Simulation summary

AtCl3 in Cmc21, no. 36 by LDA (VWN) => calculated band gap 1.14 eV
Ba4SiN4 in P-43n, no. 218 by DFT-HSE06 => calculated band gap 2.23 eV
MoFe2O6 in P63/m, no. 176 by r2SCAN+U => calculated band gap 2.31 eV
V6MnCo in Cmmm by BEEF-vdW => calculated band gap 0.00 eV
CrYF6 in R-3, no. 148, -1.5% isotropic strain within the (0001) plane by r2SCAN+rVV10 => calculated band gap 3.51 eV
Tl3CoCl5 in I4/mcm by DFT-HSE06 => calculated band gap 3.56 eV
Al2HgCu2S5 in P1, no. 1, Cm ordering, 37% unlike pairs by DFT-HSE06 (remark: doubtful) => calculated band gap 0.40 eV
Ti3SnN2 in P63/mmc by DFT-HSE06 => calculated band gap 0.00 eV
AuGe4CdSb4 in P2, no. 3, under 3 GPa by HSE03 => calculated band gap 0.00 eV
C24H16F4I2N2 in P-1, no. 2, uniaxial strain ∥ [010]: +1.2% by RS-DDH => calculated band gap 5.32 eV
Fe3CrTe4 in P-43m, no. 215, ε_biax = -3% in the (001) plane, all other strains zero by DFT (LDA) => calculated band gap 0.00 eV
GaPd14V in P4/mmm, no. 123 by DFT-r2SCAN => calculated band gap 0.00 eV
Ti2FeCoSb2 in R3m by DFT-PBEsol => calculated band gap 0.00 eV
Tl2FrF7 in Cmmm, no. 65 by DFT-HSE06 => calculated band gap 3.77 eV
SnRbH in Ama2, no. 40, in the KSnH lattice by DFT-HSE06 => calculated band gap 1.06 eV
Ta2V0.5Mg0.5O6 in P42/mnm, no. 136, random alloy by DFT-HSE06 => calculated band gap 1.62 eV
C18H18N2O in P-1 by DFT-HSE06 => calculated band gap 3.37 eV
FeIn2Te3Se in P1 by DFT-HSE06 => calculated band gap 1.74 eV
AlScAg2S2Te2 in C2, no. 5 by evGW@r2SCAN => calculated band gap 2.48 eV
PbSi3CGe3 in Amm2, no. 38, +0.75% isotropic strain within the (010) plane by DFT-HSE06 => calculated band gap 0.00 eV
SrAg3Cs4F12 in Im-3m, no. 229 by DFT-HSE06 => calculated band gap 1.17 eV
SrPdPt4 in P-6m2 by DFT-r2SCAN => calculated band gap 0.00 eV
Pu2Tl3Br8 in C2/m, no. 12 by DFT-HSE06 => calculated band gap 0.00 eV
InPdHfMg in F-43m, no. 216 by DFT-HSE06 => calculated band gap 0.00 eV
SnF4 in I-43m, no. 217 by RS-DDH => calculated band gap 7.56 eV
NbHfO4 in P21/c, no. 14 by DFT-HSE06 => calculated band gap 1.24 eV
Pt2AuTe6 in P-31m by HISS+SOC => calculated band gap 0.00 eV
NpTi2O6 in C2/m by DFT-HSE06 => calculated band gap 3.43 eV
K2HgC4N4 in Fd-3m, no. 227 by revPBE+D3 => calculated band gap 5.92 eV
Li2GaVO4 in P-1 by DFT-HSE06 => calculated band gap 2.95 eV
CaAgCuF6 in P-31c by DFT-HSE06 => calculated band gap 1.37 eV
Cd2Zn4SeTe5 in P3m1 by HSE12s => calculated band gap 1.28 eV